Computed values

When the Si-H pair (Si_Al–H_i) in rhombohedral perovskite LAO is calculated with HSE06 (remark: Si_Al–H_i(+2) is lower with its parts further apart), the net magnetic moment of the defect with charge +2 is 0 μB. We ran r2SCAN on tetragonal La2Au4Ga3Bi (space group P-4m2) and found that its principal component of the electric field gradient at the lanthanum site is 5.44 ×10²¹ V/m², its (Vxx − Vyy)/Vzz at the La site is 0.72, its magnitude of e²qQ/h at the La site is 27.1 MHz, its La NQR frequency ν_NQR (highest line) is 5.49 MHz, its principal component of the electric field gradient at the bismuth site is -24.1 ×10²¹ V/m² and its (Vxx − Vyy)/Vzz at the Bi site is 0.00. We ran r2SCAN on cubic CaRhPdIn (space group F-43m) and found that its DOS at EF is 0.55 per eV per atom. When Y3S4 (space group R3m) is calculated with vdW-DF-cx, the calculated bandgap energy is 0.00 eV. We ran r2SCAN+rVV10 on Ni(BrO4)2·6H2O (space group P-3) and found that its B0 is 25 GPa. We ran r2SCAN on LaIrC2 (space group Cc) and found that its ε2^inter(0.5 eV) is 6.8, its ε2^inter(0.75 eV) is 6.5, its ε2^inter(1 eV) is 9.0, its ε2^inter(1.25 eV) is 7.3, its ε2^inter(1.5 eV) is 7.9 and its ε2^inter(2 eV) is 19. We ran r2SCAN+rVV10 on trigonal strontium magnesium tantalate (space group P-3m1) and found that its enthalpy of formation is -3.37 eV per atom. When trigonal Hf2Sn2S7Se (space group P3m1) is calculated with GW (G0W0@r2SCAN), the calculated minimum vertical band gap is 2.263 eV. We ran r2SCAN on orthorhombic Al5P3As2 (space group Imm2) (4 GPa) and found that its lattice parameter a is 3.872 angstrom, its unit cell dimension b is 19.35 angstrom, its length of lattice vector c is 5.470 angstrom, its D_calc is 3.060 g/cm³, its mean nearest-neighbour distance is 2.353 angstrom and its minimum first-shell coordination distance d_min of As is 2.404 angstrom. When rhombohedral Sn5(PO4)6 (space group R-3) is calculated with r2SCAN shifted to the HSE06 gap, the index of refraction at 589 nm for light polarized perpendicular to the c-axis is 1.70 and the refractive index nc at 589 nm is 1.73. When tetragonal Au5GaBi (space group P4/mmm) is calculated with r2SCAN, the intensity reflection coefficient at 450 nm is 62 %, the intensity reflection coefficient at 550 nm is 70 %, the intensity reflection coefficient at 633 nm is 73 % and the intensity reflection coefficient at 650 nm is 74 %. When the monoclinic BaPd2SnBi (001) surface (space group P21/m) (terminated by half a layer of Bi, with Pd beneath) is calculated with r2SCAN+rVV10, the isotropic surface stress f (tensile positive) is 1.3 N/m.